compound, space group, case, method, remark, magnetic moment [Bohr magnetons per atom]
Al₂C₃N₆, R3̄c, -, HSE06, -, 0.00
Ag₂Ti₂VO₁₀P, C2, -, r²SCAN+rVV10, -, 0.00
Pu₃Rb₄O₁₀, P2₁/c, -, r²SCAN+U, -, 0.47
Ti₂FeZn₂AsP₆O₂₄, R3, -, r²SCAN+U, the magnetic order is undecided, 0.14
Np₃TlCs₄O₁₂, I4/mmm, -, r²SCAN+U, -, 0.00
ZrMnF₆, Fm3̄m, on the lattice of MnTiF6, PBEsol, -, 0.62
AlCu₂F₆, Pnnm, -, r²SCAN+U, -, 0.11
Hf₂Ge, Pnma, -, r2SCAN, the magnetic order is undecided, 0.00